| compound | symmetry | theory | calculated bandgap energy [eV] |
|---|---|---|---|
| Li5CSe2 | I4/m | HSE06 | 4.1 |